First-principles data

MACE-MPA-0 (machine-learned potential) run on monoclinic InBiTe2 (Cm) finished: unit cell volume = 286.0 Å³, number of formula units Z = 2, volume per atom = 35.75 Å³
DFT-LDA run on monoclinic AgCuF4 (P21/c) finished: volume of the conventional unit cell (12 atoms) = 137.6 Å³